First-principles data

| crystal | space group | case | method | remark | result | observed |
|---|---|---|---|---|---|---|
| Pb3SnTe4 | #12 | biaxial ε_∥ = +1%, (001) plane | M06-SX | - | calculated band gap 0.9 eV | - |
| Ca9CdO10 | #12 | Co(Cd) | r2SCAN with HSE06 band edges | further charges may be stable | transition level below conduction band (+2/+1) 4.23 eV; transition level above valence band (+1/0) 1.57 eV; transition level below conduction band (+1/0) 3.52 eV; transition level above valence band (0/-1) 3.67 eV; transition level below conduction band (0/-1) 1.42 eV | - |
| NiPdAlF6 | C2/c | - | r2SCAN+U | - | shear modulus 18.8 GPa; Young's modulus 51.0 GPa; Poisson ratio 0.36; density 4.39 g/cm³; hydrostatic bulk modulus 52.8 GPa; universal anisotropy index 1.3 | - |
| Ba4B2ON4 | Cmce | C on N's site | r2SCAN with HSE06 band edges | - | zero phonon line (electron capture at charge 0) 2.30 eV; mean phonon energy (electron capture at charge 0) 72 meV; emission peak if radiative (electron capture at charge 0) 1.63 eV | - |
| Cl6InPdTl | #149 | - | HSE06 hybrid DFT | - | calculated least direct gap 2.46 eV | - |
| Ag2Cl6NaPu | #148 | - | r2SCAN+rVV10 | - | electron mass (along c) 44 m_e | - |
| a-In2O3–SiO2 (66.7 mol% In2O3, 33.3 mol% SiO2) | - | - | r2SCAN+rVV10 | a learned potential made the glass | mean Born charge (In) 3.24 e; mean Born charge (O) -2.02 e; mean Born charge (Si) 3.25 e | - |
| Ni(111) on Y2Si2O7(111) (thortveitite structure) | - | - | r2SCAN+rVV10 with HSE06 band edges | - | electron barrier 2.52 eV | - |
| Zr2Cu on BeTe(110) | - | - | r2SCAN with HSE06 band edges | this method failed its lab check | electron barrier 1.44 eV; hole barrier 0.97 eV | - |
| B2Ca2GeO7 | #113 | T = 600 K | r2SCAN meta-GGA | - | median free path (heat carriers) 19 nm; median speed (heat carriers) 4.4 km/s; median lifetime (heat carriers) 4.4 ps | - |
| a-Al0.57Hf0.43O0.69N0.69 | - | - | r2SCAN+rVV10 | a learned potential made the glass | harmonic heat capacity (500 K) 0.449 J/(g K); harmonic heat capacity (600 K) 0.470 J/(g K) | - |
| B2 BaS (110) | - | terminated by BaS over BaS, from the bulk band edges | r2SCAN+rVV10 | - | surface electron affinity 2.4 eV | BaS (cubic, Fm-3m): surface electron affinity = 0.84 eV (800 K) |
| CdGeRb2Te4 | #121 | - | r2SCAN+rVV10 | - | net moment 0.0 μB/atom | - |
| F6IK2Li | #2 | - | r2SCAN meta-GGA | - | energy above hull 83 meV/atom; cohesive energy 3.35 eV/atom; density 3.10 g/cm³; formation energy with spin-orbit coupling -2.368 eV/atom | - |
| Ca3Fe7MnO24Sr5 | #8 | - | r2SCAN+U | - | site moments (Mn) 2.82 μB | - |
| MgPt2ScSr | #119 | - | r2SCAN meta-GGA | - | lowest optical phonon at the zone centre (negative if imaginary) 89.85 cm⁻¹ | - |
| Al3CSc3 | #227 | - | r2SCAN meta-GGA | - | mean Bader charge (Sc) 1.52 e; mean Bader charge (Al) -0.72 e; mean Bader charge (C) -2.37 e | - |
| AgAu2Cu2Zn2 | #12 | - | r2SCAN meta-GGA | - | states at the Fermi level 0.23 per eV per atom | - |
| MgNY3 | #167 | - | r2SCAN meta-GGA | - | unscreened plasma energy of free electrons 1.02 eV; least unscreened plasma energy over polarisations 0.93 eV; lowest plasmon 7.53 eV; sunlight absorbed by an opaque piece 54 %; daylight through a 10 nm film 31 %; width of hyperbolic range 0.00 eV | - |
| CuSr2Zn3 | #44 | - | r2SCAN meta-GGA | - | energy of formation -0.2 eV/atom | - |
| MgSeO4 | Cmcm | - | r2SCAN meta-GGA | - | lowest optical phonon at the zone centre (negative if imaginary) 122.1 cm⁻¹; mean lattice thermal conductivity at 300 K 8.749 W/(m K); mean lattice thermal conductivity at 300 K with a single isotope of each element 8.878 W/(m K) | - |
| GeN4SiZn2 | #82 | T = 600 K | r2SCAN meta-GGA | - | frequency below which heat is carried (50%) 76 cm-1; frequency below which heat is carried (90%) 136 cm-1 | - |
| Se8Sn2Zr3 | #12 | In(Sn) | r2SCAN+rVV10 with HSE06 band edges | further charges may be stable | zero phonon line (electron capture at charge 0) 0.50 eV; relaxation energy (electron capture at charge 0) 0.23 eV; mean phonon energy (electron capture at charge 0) 18 meV; lower bound on the Huang Rhys factor (electron capture at charge 0) 12.5; classical barrier to nonradiative capture (electron capture at charge 0) 0.08 eV; emission peak if radiative (electron capture at charge 0) 0.28 eV | - |
| C2N2Nb3Zr | #156 | in the TaNb3C2N2 lattice | GGA-PBEsol | - | resistivity from phonons at 300 K (in the basal plane) 34.23 μΩ cm; resistivity from phonons at 300 K (along c) 359.6 μΩ cm; electron-phonon coupling constant λ 0.632; electrons' mean free path at 300 K 2.720 nm | - |